Simulation summary

Ti2Ni4Ga3 (C2/m) was studied in r2SCAN, where its ε″ (interband, 3 eV) equals 21 and its ε″ (interband, 5 eV) equals 8.2.
SnGaPd₃ (P2₁/m, No. 11) was studied in r2SCAN, where its ε″ (interband, 0.5 eV) equals 57, its ε″ (interband, 0.75 eV) equals 41, its ε″ (interband, 1 eV) equals 42, its ε″ (interband, 1.25 eV) equals 28, its ε″ (interband, 1.5 eV) equals 23 and its ε″ (interband, 2 eV) equals 16.
Rh₈Fe (I4/mmm, No. 139) was studied in r2SCAN, where its ε″ (interband, 3 eV) equals 16 and its ε″ (interband, 5 eV) equals 4.1.
InSn (Cmmm) was studied in r2SCAN, where its ε″ (interband, 3 eV) equals 7.2 and its ε″ (interband, 5 eV) equals 1.3.
ZnCuNi₂ (I4/mmm, No. 139) was studied in r2SCAN, where its ε″ (interband, 3 eV) equals 11 and its ε″ (interband, 5 eV) equals 8.7.
Within r2SCAN, CdSr₃Li (Cmcm, No. 63) is found to have an ε″ (interband, 0.5 eV) of 58, an ε″ (interband, 0.75 eV) of 23, an ε″ (interband, 1 eV) of 15, an ε″ (interband, 1.25 eV) of 13, an ε″ (interband, 1.5 eV) of 10 and an ε″ (interband, 2 eV) of 4.2.
Within r2SCAN, Al₆NiCa (P4/mmm, No. 123) is found to have an ε″ (interband, 0.5 eV) of 60, an ε″ (interband, 0.75 eV) of 26, an ε″ (interband, 1 eV) of 20, an ε″ (interband, 1.25 eV) of 18, an ε″ (interband, 1.5 eV) of 20 and an ε″ (interband, 2 eV) of 19.
Within r2SCAN, Sc4MgRhCu2 (R-3m) is found to have an ε″ (interband, 3 eV) of 9.3 and an ε″ (interband, 5 eV) of 8.6.
Within r2SCAN, ScPt9Al2 (P4/mmm) is found to have an ε″ (interband, 3 eV) of 17 and an ε″ (interband, 5 eV) of 8.3.
PdIrSrSi₂ (I4̄m2, No. 119) was studied in r2SCAN, where its ε″ (interband, 0.5 eV) equals 51, its ε″ (interband, 0.75 eV) equals 38, its ε″ (interband, 1 eV) equals 31, its ε″ (interband, 1.25 eV) equals 18, its ε″ (interband, 1.5 eV) equals 16 and its ε″ (interband, 2 eV) equals 11.
Within r2SCAN, Ru₄Ti₃Ge (Pmmm, No. 47) is found to have an ε″ (interband, 3 eV) of 31 and an ε″ (interband, 5 eV) of 14.
Within r2SCAN, IrRh₃La₂Si₄ (P4̄m2, No. 115) is found to have an ε″ (interband, 0.5 eV) of 47, an ε″ (interband, 0.75 eV) of 53, an ε″ (interband, 1 eV) of 39, an ε″ (interband, 1.25 eV) of 24, an ε″ (interband, 1.5 eV) of 18 and an ε″ (interband, 2 eV) of 14.
Sr4Cu3Al (Pmm2) was studied in r2SCAN, where its ε″ (interband, 0.5 eV) equals 60, its ε″ (interband, 0.75 eV) equals 36, its ε″ (interband, 1 eV) equals 22, its ε″ (interband, 1.25 eV) equals 20, its ε″ (interband, 1.5 eV) equals 13 and its ε″ (interband, 2 eV) equals 9.4.
Sn₂CuNi (P3̄m1, No. 164) was studied in r2SCAN, where its ε″ (interband, 3 eV) equals 13 and its ε″ (interband, 5 eV) equals 6.2.
Ag₁₇Sr₂ (R3̄m, No. 166) was studied in r2SCAN, where its ε″ (interband, 0.5 eV) equals 114, its ε″ (interband, 0.75 eV) equals 48, its ε″ (interband, 1 eV) equals 39, its ε″ (interband, 1.25 eV) equals 19, its ε″ (interband, 1.5 eV) equals 9.9 and its ε″ (interband, 2 eV) equals 4.2.
Within r2SCAN, Sn₂Au₃Pd₂ (C2/m, No. 12) is found to have an ε″ (interband, 0.5 eV) of 64, an ε″ (interband, 0.75 eV) of 50, an ε″ (interband, 1 eV) of 39, an ε″ (interband, 1.25 eV) of 31, an ε″ (interband, 1.5 eV) of 29 and an ε″ (interband, 2 eV) of 18.